Calculated properties

Au4MnY (P4/mmm) | r2SCAN | D(E_F): 0.30 per eV per atom
BaPt4Sn12 (Im-3) | r2SCAN | D(E_F): 0.44 per eV per atom
AuPdPtY (Pmmm) | r2SCAN | D(E_F): 0.17 per eV per atom
CrCuNaSe3 (P21/m) | r2SCAN | D(E_F): 0.28 per eV per atom
Au6Mg5Zn (Immm) | r2SCAN | D(E_F): 0.25 per eV per atom
Ir2La4Se (R-3m) | r2SCAN+rVV10 | D(E_F): 0.31 per eV per atom
Al2Cu4MgSc (P4/mmm) | r2SCAN | D(E_F): 0.30 per eV per atom
Ta2NiB2 (P4/mbm) | r2SCAN | D(E_F): 0.46 per eV per atom
BaMg2PdZn (P4/mmm) | r2SCAN | D(E_F): 0.52 per eV per atom
CaZn17Zr (R3m) | r2SCAN | D(E_F): 0.23 per eV per atom
La4Ni2Au5 (P2/m) | r2SCAN | D(E_F): 0.71 per eV per atom
Al2CoLa5 (Pbam) | r2SCAN | D(E_F): 0.91 per eV per atom